First-principles data

[r²SCAN+rVV10] BiAs [Fm-3m]: heat of formation = 0.01 eV/atom
[r²SCAN] LaIr4Ga6 [#187]: heat of formation = -0.62 eV/atom
[r²SCAN] KBeAcF6 [#11]: heat of formation = -3.88 eV/atom
[r²SCAN] full-Heusler Co2CrAl: heat of formation = -0.20 eV/atom
[r²SCAN+rVV10] BaPr5P4 [#164], spin polarization neglected: heat of formation = -1.38 eV/atom
[SCAN] Na2SrGeS4 [#161]: heat of formation = -1.38 eV/atom
[PET-MAD-S 1.6 (machine-learned potential)] Ca2AsH [P-3m1]: heat of formation = -0.80 eV/atom
[r²SCAN] Cd2Hg2STe3 [#25]: heat of formation = -0.39 eV/atom
[HSE06] Ta2W3Ru2 [#166]: heat of formation = -0.09 eV/atom
[r²SCAN+rVV10] Ag2HgSiTeSe3 [#8]: heat of formation = -0.24 eV/atom
[r²SCAN] YMgAgAu [#216]: heat of formation = -0.56 eV/atom
[r²SCAN+rVV10] CaInBi [#62]: heat of formation = -0.60 eV/atom
[r²SCAN] Sr7Ru4O19 [#12]: heat of formation = -2.11 eV/atom
[r²SCAN] LiNbWO6 [#146]: heat of formation = -2.58 eV/atom
[r²SCAN+U] Mg30MnFeO32 [#123]: heat of formation = -2.96 eV/atom
[r²SCAN+U] Rb2Zn3PuF12 [#12]: heat of formation = -3.04 eV/atom
[LAK] AgCuBi2O2Se2 [#115]: heat of formation = -0.69 eV/atom
[HSE06] PbTcO3 [#74]: heat of formation = -1.35 eV/atom
[PBEsol] CaMgAgEu [F-43m] (remark: not the ground state): heat of formation = -0.15 eV/atom
[r²SCAN] Th3P4-type Pa3As4: heat of formation = -1.18 eV/atom
[r²SCAN] Sr2ZnBiAs [#36]: heat of formation = -1.01 eV/atom
[LDA] GaSc2Al2N5 [#5] (remark: doubtful: it includes the strain energy of another functional's geometry): heat of formation = -1.55 eV/atom
[r²SCAN] NbNiPt2 [#59]: heat of formation = -0.65 eV/atom
[r²SCANh] SrCu2SiSe4 [P21212]: heat of formation = -0.90 eV/atom
[r²SCAN+rVV10] C10H7N3O5Zn [#9]: heat of formation = -0.44 eV/atom
[r²SCAN] Ba4AgAu3 [Pmm2]: heat of formation = -0.66 eV/atom
[r²SCAN] ScRh4B4 [P42/nmc]: heat of formation = -0.59 eV/atom
[PBEsol] HfTiCN [#187]: heat of formation = -1.24 eV/atom
[r²SCAN] TaMo3 [#71]: heat of formation = -0.13 eV/atom
[r²SCAN+rVV10] LiZrPdGa [#215] (remark: doubtful: it includes the strain energy of another functional's geometry): heat of formation = -0.54 eV/atom
[r²SCAN+rVV10] Mg3ZnO2S2 [C2]: heat of formation = -1.98 eV/atom
[PBEsol] Ti2Cr [#139]: heat of formation = 0.05 eV/atom